DFT results

crystal & method & site-resolved spin magnetic moment of Co [μB] \\
\hline
CsCl-type cobalt aluminide & BEEF-vdW & 0.00 \\